tetragonal SrIr2Si2 (100) [I4/mmm, No. 139], 12.3-Å-thick slab
functional: LDA
density of states within about 0.2 eV of the Fermi level: 0.487 states/eV per atom

L12 TiPt3 [Pm-3m]
functional: MGGAC
density of states within about 0.2 eV of the Fermi level: 0.329 states/eV per atom
mean Fermi velocity: 2.897 10⁵ m/s

tetragonal PtAl4Si [P4/mmm, No. 123]
functional: HSE06
density of states within about 0.2 eV of the Fermi level: 0.166 states/eV per atom
shear modulus (Hill average): 59.94 GPa
Young's modulus (Hill average): 152.9 GPa
elastic constant C11: 194.5 GPa
elastic constant C12: 70.97 GPa
elastic constant C13: 81.33 GPa

tetragonal Ti3NbMoSi3 [P4mm, No. 99]
functional: HSE06
density of states within about 0.2 eV of the Fermi level: 0.456 states/eV per atom

orthorhombic IrPtCuAl3 [Pmm2, No. 25]
functional: optB88-vdW
density of states within about 0.2 eV of the Fermi level: 0.498 states/eV per atom

Y3PtZn2 [P-3m1]
functional: PBEsol
density of states within about 0.2 eV of the Fermi level: 0.602 states/eV per atom
shear modulus (Hill average): 38.35 GPa
Young's modulus (Hill average): 99.98 GPa
elastic constant C11: 141.6 GPa
elastic constant C12: 63.21 GPa
elastic constant C13: 52.60 GPa

orthorhombic BaMg2Pd [Cmcm, No. 63]
functional: HSE06
remark: doubtful: the k-mesh, or the interpolation on it, may be too coarse
density of states within about 0.2 eV of the Fermi level: 0.483 states/eV per atom

VMoSSe3 [P3m1]
functional: LDA
density of states within about 0.2 eV of the Fermi level: 0.318 states/eV per atom
spin polarisation near the Fermi level: -20.19 %
largest spin moment on one atom: 0.830 μB